Calculated properties

1. YRhAuCu (space group No. 47): vdW-DF3-opt2 cell volume (4 atoms) 67.13 Å³
2. Sn2Si7C (space group No. 160): r²SCAN unit cell volume (hexagonal axes) 617.3 Å³, number of formula units Z 3
3. Ni3In4Ga3 (space group No. 229): r²SCAN cell volume (40 atoms) 702.8 Å³
4. hexagonal perovskite CsVCl3: r²SCAN (remark: not the ground state) unit-cell volume 283.1 Å³, number of atoms in the cell 10, volume per atom 28.31 Å³
5. cotunnite HfO2: GGA-PBEsol unit-cell volume (12 atoms) 116.0 Å³, volume per atom 9.664 Å³
6. WC-type TaC: MACE-MPA-0 (machine-learned potential) cell volume V (2 atoms) 23.20 Å³
7. Y2Fe17C3 (space group No. 166): r²SCAN unit cell volume (hexagonal axes, 66 atoms) 823.7 Å³
8. AgSbO2 (space group No. 166): MS0 conventional cell volume (hexagonal axes, Z = 3) 186.5 Å³
9. Ta2Ni (space group No. 69): GGA-PBEsol volume of the unit cell (Z = 4) 181.8 Å³
10. NbWS3Se (space group No. 156): GFN1-xTB (tight binding) (remark: doubtful: it relaxed to a cell whose proportions differ from the given one's by over 8%) unit cell volume (Z = 1) 102.2 Å³
11. TaW7 (space group No. 10): GGA-PBEsol conventional cell volume 126.9 Å³, number of formula units Z 1
12. NiWN2 (space group No. 194): r²SCAN volume of the conventional unit cell 76.08 Å³, number of atoms in the cell 8
13. cubic CoSe2 (space group Pa-3): BEEF-vdW cell volume 207.8 Å³, number of atoms in the cell 12, volume per atom 17.32 Å³
14. FePt2Ni (space group No. 65): GGA-PBEsol cell volume (Z = 2) 104.5 Å³, volume per atom 13.07 Å³
15. Sr4GaSi3 (space group No. 25): GGA-PBEsol volume of the unit cell (8 atoms) 221.3 Å³, volume per atom 27.67 Å³
16. ZrTiTe4 (space group No. 10): rVV10 cell volume V (6 atoms) 178.0 Å³